Calculated properties

When WTaRu6 [P-6m2] is calculated with DFT (PBEsol), the volume of the unit cell (8 atoms) is 112.8 Å³.